Calculated properties

* IrSbP in P21/c, element: Sb: r²SCAN, harmonic r2SCAN ratio of the top to the bottom of the first phonon gap (1 if gapless) 1.34, ZPVE (r²SCAN) 41.9 meV/atom, DFT (r2SCAN) vibrational entropy at T = 298 K 82.2 J/(mol K), r2SCAN Sb-projected mean phonon frequency ⟨ω⟩ 165 cm⁻¹, average force constant of the Sb atoms from the r2SCAN meta-GGA 216 N/m, 1D u_rms(Sb) at 0 K (r2SCAN) 0.0306 angstrom
* α-titanium (Ti) in P6_3/mmc, No. 194: PET-OMAD-S (machine-learned potential) lowest q = 0 optical phonon frequency ν_opt (minus sign if imaginary) 135.8 cm⁻¹, coefficient of linear expansion at 300 K averaged over the three principal axes 3.939 ppm/°C, Grüneisen coefficient at a temperature of 300 K 0.555, heat capacity Cp at 300 K 23.33 J/(mol K), third-law entropy at 298.15 K 30.18 J/(mol K) [lab value: linear thermal expansion coefficient = 8.5 10⁻⁶/K (hcp, 298 K), Grüneisen parameter = 1.18 (at normal volume (V/V0 = 1)), heat capacity = 25.3 J/(mol K), standard entropy = 7.334 cal/(mol K) (α, 298 K)]
* strontium palladium phosphide (SrPd2P2) in I4/mmm, No. 139: GGA-PBEsol lowest q = 0 optical phonon frequency ν_opt (minus sign if imaginary) 90.22 cm⁻¹, coefficient of linear expansion at 300 K averaged over the three principal axes 15.22 ppm/°C, Grüneisen coefficient at a temperature of 300 K 2.366, heat capacity Cp at 300 K 121.65 J/(mol K), third-law entropy at 298.15 K 172.60 J/(mol K)
* ordered Hf0.8Zr0.2H in P4_2/m, No. 84, element: H: a learned potential, harmonic, at constant volume, on a structure that the potential relaxed and DFT didn't harmonic phonon heat capacity at 298 K calculated with a machine-learned potential 26.0 J/(mol K)
* BaReO3Cl3 in P31c, No. 159: a learned potential, harmonic, at constant volume, on a structure that the potential relaxed and DFT didn't harmonic phonon heat capacity at 298 K calculated with a machine-learned potential 166.4 J/(mol K)
* ordered AgTe0.25S1.75 in R3, No. 146: a learned potential, harmonic, on a structure that the potential relaxed and DFT didn't ω_upper/ω_lower of the lowest phonon gap (MLIP, 1 if none) 1.06, zero-point energy from a machine-learned potential 32.1 meV/atom, vibrational contribution to the entropy at T = 298 K (ML potential) 109.5 J/(mol K)
* Li2LuGa intermetallic in Fm-3m, No. 225, element: Lu: a learned potential, harmonic, on a structure that the potential relaxed and DFT didn't ω_upper/ω_lower of the lowest phonon gap (MLIP, 1 if none) 1.32, zero-point energy from a machine-learned potential 44.5 meV/atom, vibrational contribution to the entropy at T = 298 K (ML potential) 122.0 J/(mol K), Lu-projected average phonon frequency ⟨ω⟩ (ML potential) 69 cm⁻¹, rms displacement of Lu along one axis at 298 K from a machine-learned potential 0.122 angstrom
* actinium rhodium hydride (AcRhH3) in Pm-3m, No. 221: PBEsol, harmonic top-to-bottom frequency ratio of the lowest-lying gap in the PBEsol phonon spectrum (1 when there is no gap) 2.53, E_ZPE from PBEsol phonons 93.4 meV/atom, vibrational entropy at 298 K (PBEsol) 105.5 J/(mol K)